First-principles data

formula; space group; theory; result
MgIrCuGa; F-43m; rVV10+SOC; "unit cell volume 235.7 Å³; number of formula units Z 4"
GeNTi2Zr; #63; DFT (PBEsol); "unit cell volume (20 atoms) 284.6 Å³; volume per atom 14.23 Å³"
ordered In0.2Ga0.2Al0.6As; #44; PET-MAD-S 1.6 (machine-learned potential); "unit cell volume 478.7 Å³; number of atoms in the cell 20"
Fe4N; #221; DFT (PBEsol); "unit cell volume 50.65 Å³; number of atoms in the cell 5"
Co4Ga3V; #139; r2SCAN meta-GGA; "unit cell volume 187.8 Å³; number of formula units Z 2"
PbMg5S2Se4; Cm; DFT (PBEsol); unit cell volume (24 atoms) 638.0 Å³
CeClI; #186; r2SCAN+U; "unit cell volume 217.0 Å³; number of atoms in the cell 6"
GeMnO4; #109; r2SCAN+U; unit cell volume (24 atoms) 223.2 Å³
AcB12H12; #159; r2SCAN meta-GGA; "unit cell volume (Z = 2) 499.0 Å³; volume per atom 9.980 Å³"
δ′-NNb; -; SevenNet-l3i5 (machine-learned potential); "unit cell volume (Z = 2) 44.35 Å³; volume per atom 11.09 Å³"
AlAs4BGaIn; #6; r2SCANh+SOC; unit cell volume (8 atoms) 171.5 Å³
N2NaSb; #122; DFT-LDA; unit cell volume (Z = 4) 235.8 Å³
AgF2; P41212; PBE0; "unit cell volume 178.8 Å³; number of formula units Z 4"
MgS4Zn3; #215; r2SCAN meta-GGA; "unit cell volume 162.2 Å³; number of formula units Z 1; volume per atom 20.28 Å³"
B2CeOs2; #70; r2SCAN meta-GGA; "unit cell volume 596.8 Å³; number of formula units Z 8"
CsPt2Te3; Pmmn; r2SCAN+rVV10; "unit cell volume 374.9 Å³; number of atoms in the cell 12"